Simulation summary

crystal	space group	functional	remark	magnetic moment [μB per formula unit]
PbAs2Po4	C2/m, no. 12	r²SCAN+rVV10	-	0.00
Sc5MgSi	C2/c, no. 15	DFT (r2SCAN)	the magnetic order is undecided	0.00
L10 NiFe	-	DFT (PBE)	-	3.15
YPd	Cmcm, no. 63	DFT (r2SCAN)	-	0.00
H2BPO5	P1, no. 1	r²SCAN+D4	-	0.00
CaY2CrO6	R-3, no. 148	DFT (LDA)	another spin order may be lower	2.0
NaNi2Se2	I4/mmm, no. 139	DFT (r2SCAN)	the magnetic order is undecided	2.17
CrAs	Pnma	DFT (r2SCAN)	other calculations of this phase find no net moment	2.84
In6S7 (hexaindium heptasulfide)	P21/m, no. 11	DFT (r2SCAN)	-	0.00
BiTeF	P4/nmm, no. 129	DFT (r2SCAN)	-	0.00
Li2Y2Co15	C2/m	DFT (r2SCAN)	-	24.44
C2H4O2Se2	P21	r²SCAN+D3	-	0.00
Ti7S12	P-1	DFT (r2SCAN)	-	0.00
Au5Al12Si	C2/m, no. 12	DFT (r2SCAN)	-	0.00
K3CoF6 (tripotassium hexafluorocobaltate)	Fm-3m, no. 225	DFT (LDA)	other calculations of this phase find no net moment	4.0
Hf2TaC3	I4/mmm, no. 139	DFT (r2SCAN)	-	0.00
Sn3GeO5	P21, no. 4	r²SCANh	-	0.00
TaW2Fe9	R-3m, no. 166	DFT (r2SCAN)	-	20.61
Fe2O3 (diiron trioxide)	C2/m, no. 12	DFT (PBE)	-	0.00
Pb2MnZnO4	P4/mmm	DFT (PBE)	not the ground state	0.00
Cr4GeC2As	P-6m2	DFT (r2SCAN)	-	8.73
μ-Nb6Co7	R-3m	DFT (LDA)	-	0.00
CrVWO6	P42nm, no. 102	r²SCAN+rVV10	-	0.00
TiFeSb	P63mc, no. 186	SCAN+rVV10	doubtful; other calculations of this phase find no net moment	1.23
PtTl2	Fm-3m, no. 225	r²SCAN+rVV10	-	0.00
Mn2CoPd	P4/mmm, no. 123	DFT (r2SCAN)	-	9.47
Ra2ScOsO6	Fm-3m, no. 225	DFT (r2SCAN)	-	0.00
YHf2Co9	R-3m, no. 166	DFT (r2SCAN)	-	11.57
TiNbN2	R-3m, no. 166	DFT (r2SCAN)	-	0.00
NdZnSbO	P4/nmm, no. 129	hybrid DFT (HSE06)	4f moments left out	0.00
ullmannite-type BiIrS	-	r²SCAN+rVV10	-	0.00
FePt5	Cmmm, no. 65	DFT (r2SCAN)	-	5.15